{"formula": "CsKNa2Te2", "sg": "P4mm", "xc": "r²SCAN+rVV10 shifted to the HSE06 gap", "onset of direct absorption at 1 per μm [eV]": 2.84, "theoretical onset above band gap [eV]": 0.10, "onset of direct absorption at 10 per μm [eV]": 3.69, "direct absorption at 589 nm [per μm]": 0.00, "efficiency of an ideal solar cell 0.5 μm thick by direct absorption [%]": 6.1}